Compound; Symmetry; Method; Result
Ta₃ReS₆; P6₃22; DFT-r2SCAN; unit-cell volume (20 atoms) 348.2 Å³
TiOF₂; P3₁21; DFT-r2SCAN; "cell volume V 165.8 Å³; number of atoms in the cell 12; volume per atom 13.82 Å³"
spinel ZnGa₂O₄; Fd3̄m; r²SCANh; "cell volume V 572.3 Å³; number of atoms in the cell 56"
CaLaIr₃Rh; R3̄m; DFT-r2SCAN; "unit cell volume (hexagonal axes) 665.2 Å³; number of atoms in the cell 36"
Ta₂FePd; P4/mmm; DFT-r2SCAN; volume of the conventional unit cell (4 atoms) 61.08 Å³
Ti4H5; I41/amd; DFT-r2SCAN; "cell volume V 323.6 Å³; number of formula units Z 4"
TaNb₆VC₄; P3m1; DFT-r2SCAN; "unit cell volume 164.3 Å³; number of formula units Z 1"
MnNiP; F4̄3m; DFT-PBE; "unit-cell volume (12 atoms) 163.2 Å³; volume per atom 13.60 Å³"
YSc₄In₃N₈; Pm; SevenNet-l3i5 (machine-learned potential); "volume of the conventional unit cell (16 atoms) 200.7 Å³; volume per atom 12.55 Å³"
Sc₆ReO₁₂; R3̄; r²SCANh; "cell volume V (hexagonal axes) 640.7 Å³; number of formula units Z 3"
LiGeAsTe; Pca21; DFT-r2SCAN; "conventional cell volume (Z = 4) 423.0 Å³; volume per atom 26.44 Å³"
SrHfV2O8; P21/c; r²SCAN+U; "volume of the conventional unit cell (Z = 4) 568.3 Å³; volume per atom 11.84 Å³"
LuMnO3; P63cm; PBE+U; "cell volume (30 atoms) 371.4 Å³; volume per atom 12.38 Å³"
Ca₄LaO(BO₃)₃; Cm; DFT-PBE; "cell volume 476.3 Å³; number of formula units Z 2"
Ga₄P₂AsSb; P3m1; PBEsol+D3; "conventional cell volume 181.7 Å³; number of formula units Z 1; volume per atom 22.72 Å³"
Rb₅Cl₄I; C2/m; DFT-r2SCAN; "unit cell volume 775.7 Å³; number of formula units Z 2"
TiW₂NbSi₄; Pmm2; DFT-r2SCAN; unit cell volume (Z = 1) 119.4 Å³
hcp Ta; P63/mmc; DFT (LDA); "volume of the unit cell (2 atoms) 35.08 Å³; volume per atom 17.54 Å³"
LiScF4; C2/m; DFT-PBE; "unit cell volume 137.9 Å³; number of atoms in the cell 12"
PrTbH₂Cl₄; P6̄m2; r²SCAN+rVV10; conventional cell volume (8 atoms) 165.9 Å³
LiBGeO₄; I4̄; rev-vdW-DF2; cell volume (Z = 2) 142.7 Å³
MgRh₆Ni; C2/m; PET-OMat-S (machine-learned potential); "cell volume V (Z = 2) 222.6 Å³; volume per atom 13.91 Å³"
Ti₃ReNi₂; P4/mmm; DFT-r2SCAN; unit cell volume (6 atoms) 83.77 Å³
Au₂Cd₃In; P3m1; DFT-r2SCAN; "unit cell volume 131.8 Å³; number of atoms in the cell 6"
NbSiC₂; R3m; DFT-r2SCAN; unit cell volume (hexagonal axes, 12 atoms) 147.6 Å³
Pd₇Cu; Fmmm; DFT-HSE06; cell volume V (Z = 4) 468.5 Å³
Ti₂AsSe₂; R3̄m; r²SCAN+rVV10; "cell volume V (hexagonal axes) 301.4 Å³; number of atoms in the cell 15"
Ni4PSe2; P-3m1; r²SCAN+rVV10; "cell volume 107.0 Å³; number of atoms in the cell 7"
HfSnZnN; Cmcm; r²SCAN+rVV10; "unit cell volume 291.9 Å³; number of formula units Z 4"
pyrochlore Mn₂Sb₂O₇; -; DFT-r2SCAN; "conventional cell volume 1046 Å³; number of formula units Z 8"
Zr6WPt; I4/mmm; optPBE-vdW; "unit cell volume 334.8 Å³; number of atoms in the cell 16"
ErZr₂NbNi₈; R3m; DFT-PBE; unit-cell volume (hexagonal axes, Z = 3) 505.4 Å³